Computed values

formula & space group & theory & result \\
\hline
Sn2SSe2Te & P3m1 & SCAN+rVV10 & unit-cell volume 161.9 Å³; number of atoms in the cell 6 \\
NbSnSe2Te2 & P2/m & DFT (LDA) & conventional cell volume (Z = 1) 158.3 Å³; volume per atom 26.38 Å³ \\
stannite Cu2HgSiTe4 & I-42m & vdW-DF2 & volume of the unit cell (Z = 2) 511.6 Å³ \\
SrZn2O3 & Immm & rigid-ion Morse (force field) & unit cell volume (12 atoms) 144.9 Å³ \\
CdInAlSe3Te & P1 & MACE-MPA-0 (machine-learned potential) & unit cell volume 211.5 Å³; number of atoms in the cell 7 \\
Sc2AsPO6 & R3m & DFT-PBEsol & conventional cell volume (hexagonal axes) 426.0 Å³; number of formula units Z 3; volume per atom 14.20 Å³ \\
Cs2HfCl6 & Fm-3m & DFT-PBEsol & unit cell volume 1103 Å³; number of atoms in the cell 36; volume per atom 30.65 Å³ \\
BaCdSiSe4 & I222 & r2SCAN+rVV10 & conventional cell volume 409.2 Å³; number of formula units Z 2; volume per atom 29.23 Å³ \\
Ga2AlN2P & Imm2 & PET-MAD-S 1.6 (machine-learned potential) & conventional cell volume 164.1 Å³; number of atoms in the cell 12 \\
TaNb3C4 & Cmmm & DFT-PBE & conventional cell volume 180.1 Å³; number of formula units Z 2; volume per atom 11.26 Å³ \\
MgZn2SeTe2 & I-4m2 & PET-OMAD-S (machine-learned potential) & volume of the unit cell 331.6 Å³; number of formula units Z 2 \\
Pb4SnS5 & I4/mmm & DFT-HSE06 & unit cell volume (20 atoms) 524.0 Å³ \\